r2SCAN predicts that BaY₂Pt₉ (space group #166) has an elastic constant (C11) of 259 GPa, an elastic constant (C12) of 131 GPa, an elastic constant (C13) of 118 GPa, an elastic constant (C33) of 286 GPa, an elastic constant (C44) of 51.2 GPa and an elastic constant (C14) of 19.3 GPa.
HSE06 predicts that C12H12F6N2O4Si (space group P21/c) has a computed band gap of 4.56 eV.
HSE06 + SOC gives BaCaAs₂ (space group #187) a undoped Seebeck coefficient with scattering by density of states (300 K) of -605 μV/K, a undoped Seebeck coefficient with scattering by density of states (600 K) of -353 μV/K and a undoped Seebeck coefficient with scattering by density of states (900 K) of -270 μV/K.
r2SCAN+rVV10 gives C13H13N3O (space group Pc) an energy above hull of 159 meV/atom, a cohesive energy of 5.04 eV/atom and a density of 1.38 g/cm³.
HSE06 + SOC predicts that free holes in BaMg₃Sn₂ (space group #12) has a Seebeck coefficient at 600 K (doping 1e+18 per cm³) of 18 μV/K, a Seebeck coefficient at 600 K (doping 1e+19 per cm³) of 19 μV/K, a Seebeck coefficient at 600 K (doping 1e+20 per cm³) of 20 μV/K and a Seebeck coefficient at 600 K (doping 1e+21 per cm³) of 25 μV/K.
r2SCAN with HSE06 band edges predicts that F on S's site in RhSnS (space group P21/c) (remark: further charges may be stable) has a zero phonon line (electron capture at charge 0) of 0.34 eV, a relaxation energy (electron capture at charge 0) of 0.14 eV, a mean phonon energy (electron capture at charge 0) of 24 meV, a lower bound on the Huang Rhys factor (electron capture at charge 0) of 5.7 and a classical barrier to nonradiative capture (electron capture at charge 0) of 0.07 eV.
PBEsol gives Ir₃WO₈ (space group #71) (remark: doubtful: the cell and its end members may not have kept one structure) an energy of mixing from IrO2 and WO2 in the P42/mnm structure of -6.064 meV/atom.
r2SCAN+rVV10 predicts that amorphous Si53C30H10N7 at 2.502 g/cm³ (remark: a learned potential made the glass) has a Young's modulus of 183.368 GPa, a mean bond length of 1.985 Å, a formation energy of 0.065 eV/atom and a pressure of -4.611 GPa.
r2SCAN predicts that Ti on 6H-SiC(000-1) has an interface energy of -1.50 J/m².
r2SCAN predicts that Au4InSn2Bi (space group I4/mmm) (remark: metallic, and in good metals electrons carry most of the heat) has a bulk over shear modulus of 6.92, a longitudinal sound speed of 2.82 km/s, a transverse sound speed of 0.98 km/s, a mean sound speed of 1.12 km/s, a Debye temperature of 116 K and a minimum lattice thermal conductivity of 0.32 W/(m K).
r2SCAN predicts that BaNa₂SiS₃Se (space group #1) has a density of 3.220 g/cm³, a mean distance to the nearest neighbour of 2.430 Å, a lattice constant a of 6.227 Å, a lattice constant b of 6.231 Å, a lattice constant c of 6.502 Å and a mean distance from the Na site to its 5 nearest neighbours of 2.933 Å.
r2SCAN+rVV10 predicts that amorphous La₀.₃₆Ti₀.₃₅Al₀.₂₉O₁.₆₇₅ (remark: a learned potential made the glass) has a density of 4.751 g/cm³, a Young's modulus of 103.300 GPa, a mean coordination of the cations of 5.820, a mean bond length of 2.171 Å and a formation energy of -3.495 eV/atom.
r2SCAN gives Ba₂CaBiO₆ (space group #148) an energy of formation of -2.25 eV per atom.
r2SCAN gives EuIrSi₃ (space group #107) a mean phonon frequency (Eu) of 104 cm-1, a mean phonon frequency (Ir) of 141 cm-1 and a mean phonon frequency (Si) of 275 cm-1.
r2SCAN predicts that CaMgGe2S6 (space group C2/c) has an energy above hull of 94 meV/atom, a cohesive energy of 3.93 eV/atom and a density of 2.94 g/cm³.
r2SCAN+rVV10 gives amorphous La₀.₆₆Ba₀.₃₄O₁.₃₃ (remark: a learned potential made the glass; this method failed its lab check; its conductivities tend to be low) a Allen-Feldman thermal conductivity at 300 K of 0.607 W/(m K) and a thermal diffusivity at 300 K of 0.328 mm²/s.